Calculated properties

Ba3 Hf2 O9 Zr1 [No. 123] by PBE+rVV10L → unit cell volume (15 atoms) 222.2 Å³
Al1 Ga7 Sb8 [No. 216] by r2SCAN+rVV10 → unit cell volume 1826 Å³, number of formula units Z 4
Ga1 Ge1 N1 Sr2 [No. 11] by DFT-r2SCAN → unit cell volume 233.6 Å³, number of atoms in the cell 10
(C2H6)(S12) [No. 166] by r2SCAN+rVV10 → unit cell volume (hexagonal axes) 1147 Å³, number of formula units Z 3
Ga4 Hf1 Ti1 [No. 47] by DFT-PBE → unit cell volume (6 atoms) 103.1 Å³, volume per atom 17.18 Å³
Ca1 Hf2 O6 Pb1 [No. 25] by MACE-MPA-0 (machine-learned potential) → unit cell volume (Z = 1) 143.3 Å³
CsNaGa2H8 [R-3] by DFT-r2SCAN → unit cell volume (hexagonal axes) 599.8 Å³, number of formula units Z 3
Nb1 V1 [No. 65] by WC → unit cell volume 61.58 Å³, number of atoms in the cell 4, volume per atom 15.39 Å³
Cs2LiPtCl6 [P4/mmm] by r2SCAN+rVV10 → unit cell volume 520.8 Å³, number of formula units Z 2
chalcopyrite silver selenogallate [No. 122] by PW91 → unit cell volume (16 atoms) 411.5 Å³
Cr1 N2 Sr1 [No. 14] by PBE0 → unit cell volume (Z = 4) 238.4 Å³
CdZn3S3Se [Cm] by Stillinger-Weber (force field) → unit cell volume 349.3 Å³, number of atoms in the cell 16
Fe1 Ni3 [No. 47] by r2SCAN-L → unit cell volume (Z = 1) 43.73 Å³
Ru2Ir [P63/mmc] by DFT-PBEsol → unit cell volume 81.37 Å³, number of formula units Z 2
Ga1 N5 Sc4 [No. 12] by PET-MAD-S 1.6 (machine-learned potential) → unit cell volume 217.3 Å³, number of formula units Z 2
Br1 I2 In1 [No. 1] by r2SCAN+rVV10 → unit cell volume 293.6 Å³, number of formula units Z 2, volume per atom 36.70 Å³
Hg2PCl [Pmma] by r2SCAN+rVV10 → unit cell volume (8 atoms) 212.8 Å³
C2 Cu1 Fe1 O6 [No. 148] by MACE-MPA-0 (machine-learned potential) → unit cell volume (hexagonal axes) 299.5 Å³, number of atoms in the cell 30
Al1 Ta1 W2 [No. 131] by DFT-r2SCAN → unit cell volume (8 atoms) 127.5 Å³, volume per atom 15.94 Å³
Ca2 Cl6 Sn1 [No. 148] by r2SCAN+rVV10 → unit cell volume (hexagonal axes, 27 atoms) 761.7 Å³
Sr7PtSn8O24 [P4/mmm] by r2SCANh → unit cell volume (Z = 1) 517.2 Å³, volume per atom 12.93 Å³
Ge1 Pd3 Y1 [No. 99] by PET-MAD-S 1.6 (machine-learned potential) → unit cell volume 92.37 Å³, number of formula units Z 1
Na1 Rh1 Te2 [No. 166] by PBEsol0 → unit cell volume (hexagonal axes, Z = 3) 294.9 Å³
2H-silver gallate by r2SCAN+U+rVV10 → unit cell volume (Z = 2) 94.72 Å³
Ce1 Ni5 Si3 [No. 63] by DFT-PBE → unit cell volume 502.6 Å³, number of atoms in the cell 36, volume per atom 13.96 Å³
O9 Pb3 Sn2 Zr1 [No. 99] by rev-vdW-DF2 → unit cell volume 213.2 Å³, number of atoms in the cell 15
H3 K2 Pd1 [No. 123] by r2SCAN+rVV10 → unit cell volume 250.3 Å³, number of atoms in the cell 12, volume per atom 20.86 Å³
Hf3 N1 V1 [No. 63] by DFT-r2SCAN → unit cell volume (20 atoms) 329.2 Å³
Ta2 Te3 [No. 12] by r2SCAN+D3 → unit cell volume (Z = 4) 525.2 Å³
Lu4O4H3F [Pm] by DFT-r2SCAN → unit cell volume (12 atoms) 142.8 Å³
La2Os [Pnma] by DFT-r2SCAN → unit cell volume (Z = 4) 332.2 Å³, volume per atom 27.68 Å³
Cd1 Li2 Se2 Si1 Te2 [No. 42] by BLYP → unit cell volume (32 atoms) 947.6 Å³